Computed values

[r2SCAN+U] orthorhombic BaDy2NiO5 (space group Immm): rigidity modulus = 77.5 GPa, elastic modulus = 198 GPa, Poisson ratio = 0.28, calculated density = 8.12 g/cm³, bulk modulus = 147 GPa, universal anisotropy factor A_U = 0.60
[r2SCAN meta-GGA] A15 Nb3Bi: rigidity modulus = 70 GPa, elastic modulus = 184 GPa
[r2SCAN meta-GGA] TiFeSb (space group F-43m): rigidity modulus = 65 GPa, elastic modulus = 160 GPa
[r2SCAN meta-GGA] tetragonal Pd3CuIn2 (space group P4/mmm): rigidity modulus = 25.2 GPa, elastic modulus = 71.5 GPa, Poisson ratio = 0.42, calculated density = 10.6 g/cm³, bulk modulus = 144 GPa, universal anisotropy factor A_U = 22
[r2SCAN meta-GGA] trigonal Co7Ni2 (space group P-31m): rigidity modulus = 99.1 GPa, elastic modulus = 258 GPa, Poisson ratio = 0.30, calculated density = 9.15 g/cm³, bulk modulus = 217 GPa, universal anisotropy factor A_U = 1.5
[r2SCAN meta-GGA] tetragonal La2MgCu2 (space group P4/mbm): rigidity modulus = 16.0 GPa, elastic modulus = 43.6 GPa, Poisson ratio = 0.36, calculated density = 5.78 g/cm³, bulk modulus = 51.8 GPa, universal anisotropy factor A_U = 0.72
[r2SCAN+rVV10] monoclinic C18H15FO (space group Pc): rigidity modulus = 4.7 GPa, elastic modulus = 12.6 GPa, Poisson ratio = 0.33, calculated density = 1.38 g/cm³, bulk modulus = 11.6 GPa, universal anisotropy factor A_U = 2.7
[r2SCAN+U] O'3-NaNiO2 (space group C2/m): rigidity modulus = 81 GPa, elastic modulus = 199 GPa
[r2SCAN+rVV10] monoclinic La4As2PTe (space group P2/m): rigidity modulus = 41.8 GPa, elastic modulus = 105 GPa, Poisson ratio = 0.25, calculated density = 5.98 g/cm³, bulk modulus = 71.2 GPa, universal anisotropy factor A_U = 1.2
[r2SCAN meta-GGA] rhombohedral HfZrRh2Sb2 (space group R3m): rigidity modulus = 69.8 GPa, elastic modulus = 181 GPa, Poisson ratio = 0.30, calculated density = 9.64 g/cm³, bulk modulus = 151 GPa, universal anisotropy factor A_U = 0.01
[r2SCAN meta-GGA] Sc3Hf2NbN6 (space group C2/m): rigidity modulus = 176 GPa, elastic modulus = 429 GPa, Poisson ratio = 0.21, calculated density = 8.20 g/cm³, bulk modulus = 251 GPa, universal anisotropy factor A_U = 0.07
[r2SCAN meta-GGA] Ho4BS3 (space group R-3m): rigidity modulus = 58 GPa, elastic modulus = 145 GPa
[r2SCAN meta-GGA] cubic barium polonide (space group Fm-3m): rigidity modulus = 16 GPa, elastic modulus = 41 GPa
[r2SCAN meta-GGA] C14 CeOs2: rigidity modulus = 26.7 GPa, elastic modulus = 77.0 GPa, Poisson ratio = 0.44, calculated density = 15.8 g/cm³, bulk modulus = 215 GPa, universal anisotropy factor A_U = 0.60
[r2SCAN meta-GGA] BaCa2Ga (space group Cmcm): rigidity modulus = 12.5 GPa, elastic modulus = 31.1 GPa, Poisson ratio = 0.25, calculated density = 3.16 g/cm³, bulk modulus = 20.3 GPa, universal anisotropy factor A_U = 1.6
[r2SCAN meta-GGA] tetragonal CoNi4Be8 (space group I-42m): rigidity modulus = 86 GPa, elastic modulus = 220 GPa
[r2SCAN meta-GGA] monoclinic La2CoSn2 (space group C2/m): rigidity modulus = 31.4 GPa, elastic modulus = 77.6 GPa, Poisson ratio = 0.24, calculated density = 6.94 g/cm³, bulk modulus = 43.1 GPa
[r2SCAN meta-GGA] triclinic Co7Al12 (space group P-1): rigidity modulus = 101 GPa, elastic modulus = 248 GPa, Poisson ratio = 0.23, calculated density = 5.00 g/cm³, bulk modulus = 152 GPa, universal anisotropy factor A_U = 0.07
[r2SCAN meta-GGA] tetragonal Y2TiZnAs2O2 (space group P-4m2): rigidity modulus = 46.2 GPa, elastic modulus = 118 GPa, Poisson ratio = 0.27, calculated density = 5.69 g/cm³, bulk modulus = 84.7 GPa, universal anisotropy factor A_U = 0.66
[r2SCAN+rVV10] rhombohedral Pt3Te2 (space group R32): rigidity modulus = 39 GPa, elastic modulus = 106 GPa
[r2SCAN+rVV10] monoclinic La4BiSbAs2 (space group P2/m): rigidity modulus = 37.1 GPa, elastic modulus = 93.0 GPa, Poisson ratio = 0.25, calculated density = 6.65 g/cm³, bulk modulus = 62.7 GPa, universal anisotropy factor A_U = 1.1
[r2SCAN+rVV10] triclinic C12H16N2O12 (space group P-1): rigidity modulus = 10.6 GPa, elastic modulus = 27.5 GPa, Poisson ratio = 0.29, calculated density = 1.75 g/cm³, bulk modulus = 17.7 GPa, universal anisotropy factor A_U = 10
[r2SCAN+U] V2(PO4)3 (space group P-1): rigidity modulus = 46.0 GPa, elastic modulus = 111 GPa, Poisson ratio = 0.20, calculated density = 2.99 g/cm³, bulk modulus = 60.7 GPa, universal anisotropy factor A_U = 0.96
[r2SCAN meta-GGA] hexagonal TiTaInC (space group P-6m2): rigidity modulus = 109 GPa, elastic modulus = 269 GPa, Poisson ratio = 0.23, calculated density = 9.75 g/cm³, bulk modulus = 166 GPa, universal anisotropy factor A_U = 0.02